First-principles data

marcasite-type ruthenium diphosphide (Pnnm, No. 58) by RPBE → cell volume 89.27 Å³, number of formula units Z 2
Al2GeSiO7 (Cm) by PBEsol → cell volume 230.9 Å³, number of atoms in the cell 22, volume per atom 10.49 Å³
thorium (Im3̄m, No. 229) by r2SCAN → cell volume 64.92 Å³, number of atoms in the cell 2
ordered Ga₀.₅Al₀.₅N (Pmc2₁, No. 26) by PBEsol → cell volume (8 atoms) 87.29 Å³, volume per atom 10.91 Å³
LiGaGe (P63mc) by MACE-MPA-0 (machine-learned potential) → cell volume (6 atoms) 105.7 Å³
rock-salt scandium monophosphide (Fm3̄m, No. 225) by PBEsol → cell volume 144.8 Å³, number of atoms in the cell 8
FeMnO₆Sc₂ (P31m, No. 157) by r2SCAN → cell volume (30 atoms) 329.1 Å³
perovskite potassium zinc trifluoride (Pm3̄m, No. 221) by PBEsol → cell volume 66.55 Å³, number of atoms in the cell 5